Computed values

* Na2ICl (R-3m): r2SCAN+rVV10 splitting of the top two valence bands 0.00 eV